DFT results

forsterite (Mg2SiO4) was studied in r²SCAN, where its depth of the in-gap state of the self-trapped hole equals 2.14 eV and its self-trapped hole (STH) binding energy equals 0.737 eV.